Simulation summary

Calculations on electron carriers in AlGeP (space group No. 156) with HSE06 with spin–orbit coupling yield a Seebeck coefficient at 600 K (doping 1e+18 per cm³) of -603 μV/K, a Seebeck coefficient at 600 K (doping 1e+19 per cm³) of -405 μV/K, a Seebeck coefficient at 600 K (doping 1e+20 per cm³) of -216 μV/K and a Seebeck coefficient at 600 K (doping 1e+21 per cm³) of -80 μV/K.
Calculations on electron carriers in MgZn2O3 (space group No. 71) with r2SCAN with spin–orbit coupling yield a Seebeck coefficient at 600 K (doping 1e+18 per cm³) of -414 μV/K, a Seebeck coefficient at 600 K (doping 1e+19 per cm³) of -222 μV/K and a Seebeck coefficient at 600 K (doping 1e+20 per cm³) of -75 μV/K.
With HSE06 with spin–orbit coupling, we obtain for electrons in CsBa2Nb3O10 (space group P4/mmm) a Seebeck coefficient at 600 K (doping 1e+18 per cm³) of -489 μV/K, a Seebeck coefficient at 600 K (doping 1e+19 per cm³) of -291 μV/K and a Seebeck coefficient at 600 K (doping 1e+20 per cm³) of -100 μV/K.
With r2SCAN with spin–orbit coupling, we obtain for mobile holes (h⁺) in Bi3AsS6 (space group No. 11) (remark: The undoped crystal's own electrons and holes change the coefficient by 10 μV/K or more up to 10¹⁸ per cm³ at 600 K and up to 10²⁰ at 900 K, and the second set's often at heavier doping and lower temperature too. Those values, of which some even have their sign reversed, hang on the gap, and on giving electrons and holes the same relaxation time. r2SCAN usually makes a gap too narrow. HSE06 gives these bands a gap of 0.95 eV) a Seebeck coefficient at 600 K (doping 1e+18 per cm³) of 198 μV/K, a Seebeck coefficient at 600 K (doping 1e+19 per cm³) of 486 μV/K, a Seebeck coefficient at 600 K (doping 1e+20 per cm³) of 298 μV/K and a Seebeck coefficient at 600 K (doping 1e+21 per cm³) of 109 μV/K.
With HSE06 with spin–orbit coupling, we obtain for electron carriers in Ag3TaTe2Se2 (space group No. 35) a Seebeck coefficient at 600 K (doping 1e+18 per cm³) of -683 μV/K, a Seebeck coefficient at 600 K (doping 1e+19 per cm³) of -485 μV/K, a Seebeck coefficient at 600 K (doping 1e+20 per cm³) of -290 μV/K and a Seebeck coefficient at 600 K (doping 1e+21 per cm³) of -106 μV/K.
With HSE06 with spin–orbit coupling, we obtain for electrons in NiAs-type MgSe (space group P63/mmc) a Seebeck coefficient at 600 K (doping 1e+18 per cm³) of -534 μV/K, a Seebeck coefficient at 600 K (doping 1e+19 per cm³) of -338 μV/K, a Seebeck coefficient at 600 K (doping 1e+20 per cm³) of -165 μV/K and a Seebeck coefficient at 600 K (doping 1e+21 per cm³) of -80 μV/K.
Calculations on mobile holes (h⁺) in GaP (gallium phosphide) with r2SCAN with spin–orbit coupling yield a Seebeck coefficient at 600 K (doping 1e+18 per cm³) of 621 μV/K, a Seebeck coefficient at 600 K (doping 1e+19 per cm³) of 424 μV/K, a Seebeck coefficient at 600 K (doping 1e+20 per cm³) of 234 μV/K and a Seebeck coefficient at 600 K (doping 1e+21 per cm³) of 81 μV/K.
Calculations on mobile holes (h⁺) in LiBa2ReN4 (space group No. 11) with HSE06 with spin–orbit coupling yield a Seebeck coefficient at 600 K (doping 1e+18 per cm³) of 771 μV/K, a Seebeck coefficient at 600 K (doping 1e+19 per cm³) of 573 μV/K, a Seebeck coefficient at 600 K (doping 1e+20 per cm³) of 374 μV/K and a Seebeck coefficient at 600 K (doping 1e+21 per cm³) of 175 μV/K.
With HSE06 with spin–orbit coupling, we obtain for electron carriers in MoNiP2 (space group No. 194) a Seebeck coefficient at 600 K (doping 1e+18 per cm³) of -1 μV/K and a Seebeck coefficient at 600 K (doping 1e+19 per cm³) of -1 μV/K.
With HSE06 with spin–orbit coupling, we obtain for mobile holes (h⁺) in CaSn2Se3 (space group No. 71) a Seebeck coefficient at 600 K (doping 1e+18 per cm³) of 435 μV/K, a Seebeck coefficient at 600 K (doping 1e+19 per cm³) of 246 μV/K, a Seebeck coefficient at 600 K (doping 1e+20 per cm³) of 109 μV/K and a Seebeck coefficient at 600 K (doping 1e+21 per cm³) of 76 μV/K.
With r2SCAN with spin–orbit coupling, we obtain for mobile holes (h⁺) in ordered CuGa0.5Al0.5Te2 (space group No. 82) (remark: The undoped crystal's own electrons and holes change the coefficient by 10 μV/K or more up to 10¹⁸ per cm³ at 900 K, and the second set's often at heavier doping and lower temperature too. Those values hang on the gap, and on giving electrons and holes the same relaxation time. r2SCAN usually makes a gap too narrow. HSE06 gives these bands a gap of 1.39 eV) a Seebeck coefficient at 600 K (doping 1e+18 per cm³) of 552 μV/K, a Seebeck coefficient at 600 K (doping 1e+19 per cm³) of 356 μV/K, a Seebeck coefficient at 600 K (doping 1e+20 per cm³) of 178 μV/K and a Seebeck coefficient at 600 K (doping 1e+21 per cm³) of 72 μV/K.
Calculations on electron carriers in V2Te2O9 (space group No. 43) with HSE06 with spin–orbit coupling (remark: The electrons are so heavy that they may hop rather than move in bands, which the calculation assumes) yield a Seebeck coefficient at 600 K (doping 1e+18 per cm³) of -785 μV/K, a Seebeck coefficient at 600 K (doping 1e+19 per cm³) of -587 μV/K, a Seebeck coefficient at 600 K (doping 1e+20 per cm³) of -388 μV/K and a Seebeck coefficient at 600 K (doping 1e+21 per cm³) of -191 μV/K.
With HSE06 with spin–orbit coupling, we obtain for mobile holes (h⁺) in Sn3O4 (tritin tetroxide) (space group No. 14) a Seebeck coefficient at 600 K (doping 1e+18 per cm³) of 731 μV/K, a Seebeck coefficient at 600 K (doping 1e+19 per cm³) of 532 μV/K, a Seebeck coefficient at 600 K (doping 1e+20 per cm³) of 334 μV/K and a Seebeck coefficient at 600 K (doping 1e+21 per cm³) of 140 μV/K.
With HSE06 with spin–orbit coupling, we obtain for holes in Cd2Sn2SbP3 (space group C2) a Seebeck coefficient at 600 K (doping 1e+18 per cm³) of 562 μV/K, a Seebeck coefficient at 600 K (doping 1e+19 per cm³) of 368 μV/K, a Seebeck coefficient at 600 K (doping 1e+20 per cm³) of 197 μV/K and a Seebeck coefficient at 600 K (doping 1e+21 per cm³) of 84 μV/K.
With HSE06 with spin–orbit coupling, we obtain for electron carriers in LuMoO4Cl (space group No. 2) a Seebeck coefficient at 600 K (doping 1e+18 per cm³) of -664 μV/K, a Seebeck coefficient at 600 K (doping 1e+19 per cm³) of -466 μV/K, a Seebeck coefficient at 600 K (doping 1e+20 per cm³) of -272 μV/K and a Seebeck coefficient at 600 K (doping 1e+21 per cm³) of -109 μV/K.
With HSE06 with spin–orbit coupling, we obtain for mobile holes (h⁺) in Ta3O7F (space group No. 65) a Seebeck coefficient at 600 K (doping 1e+18 per cm³) of 754 μV/K, a Seebeck coefficient at 600 K (doping 1e+19 per cm³) of 556 μV/K, a Seebeck coefficient at 600 K (doping 1e+20 per cm³) of 358 μV/K and a Seebeck coefficient at 600 K (doping 1e+21 per cm³) of 165 μV/K.
With r2SCAN with spin–orbit coupling, we obtain for mobile holes (h⁺) in Ba3Ca2Si2N6 (space group No. 15) a Seebeck coefficient at 600 K (doping 1e+18 per cm³) of 679 μV/K, a Seebeck coefficient at 600 K (doping 1e+19 per cm³) of 481 μV/K, a Seebeck coefficient at 600 K (doping 1e+20 per cm³) of 286 μV/K and a Seebeck coefficient at 600 K (doping 1e+21 per cm³) of 111 μV/K.
With HSE06 with spin–orbit coupling, we obtain for mobile holes (h⁺) in CaNbVO6 (space group No. 163) a Seebeck coefficient at 600 K (doping 1e+18 per cm³) of 809 μV/K, a Seebeck coefficient at 600 K (doping 1e+19 per cm³) of 611 μV/K, a Seebeck coefficient at 600 K (doping 1e+20 per cm³) of 412 μV/K and a Seebeck coefficient at 600 K (doping 1e+21 per cm³) of 218 μV/K.
Calculations on electrons in tetragonal CsN3 (space group I4/mcm) with r2SCAN with spin–orbit coupling yield a Seebeck coefficient at 600 K (doping 1e+18 per cm³) of -677 μV/K, a Seebeck coefficient at 600 K (doping 1e+19 per cm³) of -480 μV/K, a Seebeck coefficient at 600 K (doping 1e+20 per cm³) of -290 μV/K and a Seebeck coefficient at 600 K (doping 1e+21 per cm³) of -130 μV/K.
Calculations on mobile holes (h⁺) in rock-salt rubidium fluoride with HSE06 with spin–orbit coupling yield a Seebeck coefficient at 600 K (doping 1e+18 per cm³) of 963 μV/K, a Seebeck coefficient at 600 K (doping 1e+19 per cm³) of 764 μV/K, a Seebeck coefficient at 600 K (doping 1e+20 per cm³) of 566 μV/K and a Seebeck coefficient at 600 K (doping 1e+21 per cm³) of 368 μV/K.
Calculations on electron carriers in ordered W0.5Mo0.5S2 (space group No. 35) with HSE06 with spin–orbit coupling yield a Seebeck coefficient at 600 K (doping 1e+18 per cm³) of -687 μV/K, a Seebeck coefficient at 600 K (doping 1e+19 per cm³) of -489 μV/K, a Seebeck coefficient at 600 K (doping 1e+20 per cm³) of -295 μV/K and a Seebeck coefficient at 600 K (doping 1e+21 per cm³) of -122 μV/K.
With HSE06 with spin–orbit coupling, we obtain for mobile holes (h⁺) in Tl2BeF4 (thallium fluoroberyllate) (space group No. 62) (remark: The holes are so heavy that they may hop rather than move in bands, which the calculation assumes) a Seebeck coefficient at 600 K (doping 1e+18 per cm³) of 805 μV/K, a Seebeck coefficient at 600 K (doping 1e+19 per cm³) of 607 μV/K, a Seebeck coefficient at 600 K (doping 1e+20 per cm³) of 408 μV/K and a Seebeck coefficient at 600 K (doping 1e+21 per cm³) of 210 μV/K.
With r2SCAN with spin–orbit coupling, we obtain for electron carriers in Dion–Jacobson RbNdTa2O7 (space group No. 123) a Seebeck coefficient at 600 K (doping 1e+18 per cm³) of -544 μV/K, a Seebeck coefficient at 600 K (doping 1e+19 per cm³) of -346 μV/K, a Seebeck coefficient at 600 K (doping 1e+20 per cm³) of -158 μV/K and a Seebeck coefficient at 600 K (doping 1e+21 per cm³) of -41 μV/K.
Calculations on mobile holes (h⁺) in ordered Mg0.5Cd0.5Te (space group No. 115) with HSE06 with spin–orbit coupling yield a Seebeck coefficient at 600 K (doping 1e+18 per cm³) of 601 μV/K, a Seebeck coefficient at 600 K (doping 1e+19 per cm³) of 404 μV/K, a Seebeck coefficient at 600 K (doping 1e+20 per cm³) of 215 μV/K and a Seebeck coefficient at 600 K (doping 1e+21 per cm³) of 78 μV/K.